Simulation summary

r2SCAN+rVV10 predicts that FrKMnF5 [Pmmm] has a volume of the unit cell (8 atoms) of 153.1 Å³ and a volume per atom of 19.14 Å³.

PET-OMAD-S (machine-learned potential) predicts that Ti2MoRu3 [P4/mmm] has a volume of the conventional unit cell of 85.01 Å³ and a number of formula units Z of 1.

PET-OMat-S (machine-learned potential) predicts that CuMn2SnO6 [R3] has a unit cell volume (hexagonal axes, Z = 3) of 336.2 Å³.

DFT-PBEsol gives In2GaAlS6 [P-6m2] a cell volume V of 206.5 Å³ and a number of atoms in the cell of 10.

r2SCAN+SOC gives CaAgF4 [I4/mcm] a unit cell volume (Z = 4) of 329.0 Å³.

DFT-r2SCAN gives Ru2Si3 [Pbcn] a unit cell volume of 548.8 Å³, a number of atoms in the cell of 40 and a volume per atom of 13.72 Å³.

DFT-r2SCAN predicts that SrMgGa4 [P6/mmm] has a unit-cell volume of 127.8 Å³ and a number of atoms in the cell of 6.

DFT-r2SCAN predicts that NbRu5 [Cmmm] has a cell volume (12 atoms) of 171.2 Å³ and a volume per atom of 14.27 Å³.

DFT-PBEsol predicts that ZrOTe [P4/nmm] has a cell volume (Z = 2) of 116.6 Å³ and a volume per atom of 19.43 Å³.

EAM (force field) gives W2MoNi [Fm-3m] a conventional cell volume (16 atoms) of 239.7 Å³.

DFT-r2SCAN predicts that Ta4Ru3Pd2 [I4/mmm] has a unit cell volume of 286.6 Å³ and a number of atoms in the cell of 18.

DFT-r2SCAN gives LiMn4N4 [I4/m] a cell volume V of 187.7 Å³, a number of formula units Z of 2 and a volume per atom of 10.43 Å³.

optB88-vdW predicts that NaLiCl2 [P4/mmm] has a unit cell volume of 78.18 Å³ and a number of formula units Z of 1.

r2SCAN+U, at 300 K with vibrations predicts that NiSO4·H2O [C2/c] has a volume of the conventional unit cell of 348.5 Å³ and a number of atoms in the cell of 36.

MACE-MPA-0 (machine-learned potential) gives MgCdZnO3 [P-3m1] a cell volume of 133.0 Å³ and a number of formula units Z of 2.

DFT-r2SCAN predicts that Pt2AsTe [P-6m2] has a cell volume V (Z = 1) of 79.68 Å³.